Task: estimate the DFT (r2SCAN) result for tetragonal CaIr4P3 (space group No. 123).
Answer: convex hull distance ΔE_hull 68 meV per atom, E_coh 5.84 eV/atom, Fermi-level density of states 0.21 per eV per atom, bare electronic specific heat coefficient γ 4.00 mJ/(mol K²), crystal density 12.28 g/cm³ and formation energy per atom including spin-orbit coupling -0.725 eV/atom

Task: estimate the DFT (r2SCAN) result for tetragonal Ba2SrIn (space group No. 99).
Answer: convex hull distance ΔE_hull 49 meV per atom, E_coh 2.37 eV/atom, Fermi-level density of states 0.37 per eV per atom, bare electronic specific heat coefficient γ 3.52 mJ/(mol K²) and crystal density 3.97 g/cm³

Task: estimate the r²SCAN+rVV10 result for orthorhombic Ho5NiSb2 (space group No. 62).
Answer: convex hull distance ΔE_hull 0.0 meV per atom, Fermi-level density of states 0.49 per eV per atom, bare electronic specific heat coefficient γ 9.20 mJ/(mol K²), crystal density 9.18 g/cm³, total magnetization excluding 4f moments 0.98 μB per formula unit and formation energy per atom including spin-orbit coupling -0.865 eV/atom

Q: What does DFT (r2SCAN) give for monoclinic ScZr2Ag (space group No. 8)?
A: The convex hull distance ΔE_hull is 109 meV per atom, the E_coh is 4.59 eV/atom, the Fermi-level density of states is 0.80 per eV per atom, the bare electronic specific heat coefficient γ is 7.52 mJ/(mol K²) and the crystal density is 6.42 g/cm³.

Task: estimate the DFT (r2SCAN) result for cubic NbV2Ru (space group No. 225).
Answer: convex hull distance ΔE_hull 62 meV per atom, E_coh 5.77 eV/atom, Fermi-level density of states 0.50 per eV per atom, bare electronic specific heat coefficient γ 4.76 mJ/(mol K²) and crystal density 8.62 g/cm³

Q: What does DFT (r2SCAN) give for TaCo4Cu (space group F-43m)?
A: The convex hull distance ΔE_hull is 71 meV per atom, the E_coh is 5.12 eV/atom, the Fermi-level density of states is 1.05 per eV per atom, the bare electronic specific heat coefficient γ is 14.94 mJ/(mol K²), the crystal density is 11.02 g/cm³ and the formation energy per atom including spin-orbit coupling is 0.001 eV/atom.

Task: estimate the DFT (r2SCAN) result for orthorhombic Sr6MgCu (space group No. 38).
Answer: convex hull distance ΔE_hull 82 meV per atom, E_coh 2.00 eV/atom, Fermi-level density of states 0.89 per eV per atom, bare electronic specific heat coefficient γ 16.88 mJ/(mol K²) and crystal density 2.77 g/cm³

Task: estimate the DFT (r2SCAN) result for monoclinic LaY4Se5 (space group No. 12).
Answer: convex hull distance ΔE_hull 6 meV per atom, E_coh 5.36 eV/atom, Fermi-level density of states 0.49 per eV per atom, bare electronic specific heat coefficient γ 11.6 mJ/(mol K²) and crystal density 5.96 g/cm³

Q: What does DFT (r2SCAN) give for Fe2RhAu (space group P4/mmm)?
A: The convex hull distance ΔE_hull is 97 meV per atom, the E_coh is 4.60 eV/atom, the Fermi-level density of states is 0.62 per eV per atom, the bare electronic specific heat coefficient γ is 5.88 mJ/(mol K²), the crystal density is 12.17 g/cm³ and the formation energy per atom including spin-orbit coupling is -0.070 eV/atom.

Task: estimate the DFT (r2SCAN) result for K3Cu2ZnF9 (space group P-3m1).
Answer: convex hull distance ΔE_hull 23 meV per atom, E_coh 3.83 eV/atom, Fermi-level density of states 0.10 per eV per atom, bare electronic specific heat coefficient γ 3.5 mJ/(mol K²) and crystal density 4.09 g/cm³

Q: What does DFT (r2SCAN) give for tetragonal LaScRh (space group No. 129)?
A: The convex hull distance ΔE_hull is 53 meV per atom, the E_coh is 5.13 eV/atom, the Fermi-level density of states is 1.14 per eV per atom, the bare electronic specific heat coefficient γ is 8.07 mJ/(mol K²) and the crystal density is 6.63 g/cm³.

In the lab, NbSe3 (monoclinic, Pm) shows a density of 6.406 g/cm³.
Task: estimate the r²SCAN+rVV10 result for monoclinic niobium triselenide (NbSe3) (space group No. 11).
Answer: convex hull distance ΔE_hull 0.0 meV per atom, E_coh 4.52 eV/atom, Fermi-level density of states 0.17 per eV per atom, bare electronic specific heat coefficient γ 1.56 mJ/(mol K²) and crystal density 6.30 g/cm³

Q: What does DFT (r2SCAN) give for hexagonal Mg3HfZr3 (space group No. 176)?
A: The convex hull distance ΔE_hull is 54 meV per atom, the E_coh is 4.05 eV/atom, the Fermi-level density of states is 0.75 per eV per atom, the bare electronic specific heat coefficient γ is 12.39 mJ/(mol K²), the crystal density is 5.54 g/cm³ and the formation energy per atom including spin-orbit coupling is 0.029 eV/atom.

Q: What does DFT (r2SCAN) give for monoclinic Ta3VRu (space group No. 12)?
A: The convex hull distance ΔE_hull is 70 meV per atom, the E_coh is 7.20 eV/atom, the Fermi-level density of states is 0.58 per eV per atom, the bare electronic specific heat coefficient γ is 6.80 mJ/(mol K²), the crystal density is 14.31 g/cm³ and the formation energy per atom including spin-orbit coupling is -0.235 eV/atom.

Q: What does DFT (r2SCAN) give for Ag7Au3Sb (space group P3m1)?
A: The convex hull distance ΔE_hull is 117 meV per atom, the E_coh is 2.93 eV/atom, the Fermi-level density of states is 0.29 per eV per atom, the bare electronic specific heat coefficient γ is 7.5 mJ/(mol K²), the crystal density is 11.65 g/cm³ and the formation energy per atom including spin-orbit coupling is 0.060 eV/atom.

Q: What does DFT (r2SCAN) give for orthorhombic Zr2RhPd (space group No. 26)?
A: The convex hull distance ΔE_hull is 0.0 meV per atom, the E_coh is 6.01 eV/atom, the Fermi-level density of states is 0.74 per eV per atom, the bare electronic specific heat coefficient γ is 7.00 mJ/(mol K²) and the crystal density is 8.78 g/cm³.

Q: What does DFT (r2SCAN) give for Ba2SnSbO6 (space group Fm-3m)?
A: The convex hull distance ΔE_hull is 57 meV per atom, the E_coh is 5.00 eV/atom, the Fermi-level density of states is 0.08 per eV per atom, the bare electronic specific heat coefficient γ is 1.9 mJ/(mol K²), the crystal density is 6.90 g/cm³ and the formation energy per atom including spin-orbit coupling is -2.301 eV/atom.

Task: estimate the DFT (r2SCAN) result for rhombohedral Ce2Cu5Zn2 (space group No. 166).
Answer: convex hull distance ΔE_hull 32 meV per atom, E_coh 3.55 eV/atom, Fermi-level density of states 0.76 per eV per atom, bare electronic specific heat coefficient γ 16.11 mJ/(mol K²) and crystal density 8.16 g/cm³

Task: estimate the DFT (r2SCAN) result for Heusler YPd2Sn.
Answer: convex hull distance ΔE_hull 27 meV per atom, E_coh 4.78 eV/atom, Fermi-level density of states 0.46 per eV per atom, bare electronic specific heat coefficient γ 4.32 mJ/(mol K²), crystal density 9.07 g/cm³ and formation energy per atom including spin-orbit coupling -0.880 eV/atom

Task: estimate the DFT (r2SCAN) result for Ba3Pd4In4 (space group Immm).
Answer: convex hull distance ΔE_hull 6 meV per atom, E_coh 3.60 eV/atom, Fermi-level density of states 0.39 per eV per atom, bare electronic specific heat coefficient γ 10.0 mJ/(mol K²) and crystal density 7.62 g/cm³

Task: estimate the DFT (r2SCAN) result for tetragonal Zr2Se (space group No. 129).
Answer: convex hull distance ΔE_hull 72 meV per atom, E_coh 5.62 eV/atom, Fermi-level density of states 0.48 per eV per atom, bare electronic specific heat coefficient γ 3.39 mJ/(mol K²) and crystal density 6.70 g/cm³

Q: What does DFT (r2SCAN) give for LaYPt2Si2 (space group P-3m1)?
A: The convex hull distance ΔE_hull is 32 meV per atom, the E_coh is 6.03 eV/atom, the Fermi-level density of states is 0.70 per eV per atom, the bare electronic specific heat coefficient γ is 9.84 mJ/(mol K²), the crystal density is 8.81 g/cm³ and the formation energy per atom including spin-orbit coupling is -1.230 eV/atom.

Task: estimate the DFT (r2SCAN) result for monoclinic Pd4CuBi (space group No. 12).
Answer: convex hull distance ΔE_hull 56 meV per atom, E_coh 3.91 eV/atom, Fermi-level density of states 0.39 per eV per atom, bare electronic specific heat coefficient γ 5.52 mJ/(mol K²), crystal density 12.08 g/cm³ and formation energy per atom including spin-orbit coupling -0.111 eV/atom

Q: What does DFT (r2SCAN) give for cubic YScIr4 (space group No. 216)?
A: The convex hull distance ΔE_hull is 27 meV per atom, the E_coh is 6.94 eV/atom, the Fermi-level density of states is 0.59 per eV per atom, the bare electronic specific heat coefficient γ is 8.34 mJ/(mol K²), the crystal density is 14.49 g/cm³ and the formation energy per atom including spin-orbit coupling is -0.845 eV/atom.

Q: What does DFT (r2SCAN) give for monoclinic SrPd3Au9 (space group No. 12)?
A: The convex hull distance ΔE_hull is 26 meV per atom, the E_coh is 3.73 eV/atom, the Fermi-level density of states is 0.33 per eV per atom, the bare electronic specific heat coefficient γ is 10.0 mJ/(mol K²), the crystal density is 14.93 g/cm³ and the formation energy per atom including spin-orbit coupling is -0.270 eV/atom.

Task: estimate the r²SCAN+rVV10 result for YBi2 (space group I4/mcm).
Answer: convex hull distance ΔE_hull 112 meV per atom, E_coh 3.79 eV/atom, Fermi-level density of states 0.39 per eV per atom, bare electronic specific heat coefficient γ 2.79 mJ/(mol K²), crystal density 8.99 g/cm³ and formation energy per atom including spin-orbit coupling -0.626 eV/atom

Q: What does DFT (r2SCAN) give for monoclinic Mg3IrIn (space group No. 11)?
A: The convex hull distance ΔE_hull is 37 meV per atom, the E_coh is 3.22 eV/atom, the Fermi-level density of states is 0.37 per eV per atom, the bare electronic specific heat coefficient γ is 4.40 mJ/(mol K²), the crystal density is 6.87 g/cm³ and the formation energy per atom including spin-orbit coupling is -0.278 eV/atom.

Q: What does r²SCAN+rVV10 give for tetragonal Ba2AgTe4 (space group No. 115)?
A: The convex hull distance ΔE_hull is 29 meV per atom, the E_coh is 3.75 eV/atom, the Fermi-level density of states is 0.40 per eV per atom, the bare electronic specific heat coefficient γ is 6.65 mJ/(mol K²), the crystal density is 6.23 g/cm³ and the formation energy per atom including spin-orbit coupling is -1.235 eV/atom.

Q: What does DFT (r2SCAN) give for rhombohedral BaPtCuAl (space group No. 160)?
A: The convex hull distance ΔE_hull is 26 meV per atom, the E_coh is 4.46 eV/atom, the Fermi-level density of states is 0.59 per eV per atom, the bare electronic specific heat coefficient γ is 5.56 mJ/(mol K²), the crystal density is 7.48 g/cm³ and the formation energy per atom including spin-orbit coupling is -0.652 eV/atom.

Task: estimate the DFT (r2SCAN) result for tetragonal La6MgSn (space group No. 123).
Answer: convex hull distance ΔE_hull 31 meV per atom, E_coh 3.86 eV/atom, Fermi-level density of states 1.32 per eV per atom, bare electronic specific heat coefficient γ 24.88 mJ/(mol K²) and crystal density 6.14 g/cm³

When HoIr (Pm-3m) is measured, the formation enthalpy is -161 kJ/mol (298 K, high temperature calorimetry).
Q: What does DFT (r2SCAN) give for cubic HoIr (space group No. 221)?
A: The convex hull distance ΔE_hull is 0.0 meV per atom, the Fermi-level density of states is 0.27 per eV per atom, the bare electronic specific heat coefficient γ is 1.26 mJ/(mol K²), the crystal density is 15.27 g/cm³, the total magnetization excluding 4f moments is 0.00 μB per formula unit and the formation energy per atom including spin-orbit coupling is -0.984 eV/atom.

Task: estimate the DFT (r2SCAN) result for monoclinic ScZn5 (space group No. 12).
Answer: convex hull distance ΔE_hull 39 meV per atom, E_coh 2.14 eV/atom, Fermi-level density of states 0.33 per eV per atom, bare electronic specific heat coefficient γ 4.68 mJ/(mol K²) and crystal density 6.55 g/cm³